TlI-type silver monochloride / r²SCAN+rVV10 / ΔH_f: -0.65 eV atom⁻¹; vs experimental value: AgCl (cubic, Fm-3m): formation enthalpy -127 kJ/mol, or -0.6581 eV/atom (298 K)
CoIr2Al3 (#164) / LAK (remark: doubtful: it includes the strain energy of another functional's geometry) / ΔH_f: -0.88 eV atom⁻¹
dipotassium diselenide (KSe) (#194) / r²SCAN+rVV10 / ΔH_f: -1.11 eV atom⁻¹
MgZrTeO6 (P321) / r2SCAN meta-GGA / ΔH_f: -2.46 eV atom⁻¹
NbMoCN (#156) / r2SCAN meta-GGA / ΔH_f: -0.69 eV atom⁻¹
NaV2O4 (#40) / r²SCAN+U / ΔH_f: -2.42 eV atom⁻¹
K3CuMo2O8 (#14) / r2SCAN meta-GGA / ΔH_f: -2.04 eV atom⁻¹
Cu2TlS2 (#139) / DFT (PBEsol) / ΔH_f: -0.29 eV atom⁻¹
LuCuSn (#216) / r2SCAN meta-GGA / ΔH_f: -0.61 eV atom⁻¹
Ba4Fe3HfO12 (#160) / r2SCAN meta-GGA / ΔH_f: -2.59 eV atom⁻¹
AgHg2NbF6 (#162) / vdW-DF3-opt2 / ΔH_f: -2.19 eV atom⁻¹
MgAgAs-type LuNiSb / LAK / ΔH_f: -0.83 eV atom⁻¹